First-principles data

formula	space group	method	remark	intrinsic carrier conc. (T = 300 K) [cm^-3]	intrinsic carrier conc. (T = 600 K) [cm^-3]	intrinsic carrier conc. (T = 900 K) [cm^-3]
Se6 Ti1 Zr2	C2/m	r2SCAN + spin-orbit coupling	The undoped crystal's own electrons and holes change the coefficient by 10 μV/K or more up to 10¹⁹ per cm³ at 300 K, up to 10²⁰ at 600 K and up to 10²⁰ at 900 K, and the second set's often at heavier doping and lower temperature too. Those values hang on the gap, and on giving electrons and holes the same relaxation time. r2SCAN usually makes a gap too narrow. HSE06 gives these bands a gap of 0.47 eV	2.5e+18	2.8e+19	8.5e+19